Simulation summary

OsY₃O₇ [C222₁] was studied in r2SCAN, where its c-axis electron effective mass equals 0.70 m0, its electron effective mass along b equals 5.4 m0 and its electron mass parallel to the a-axis equals 15 m0.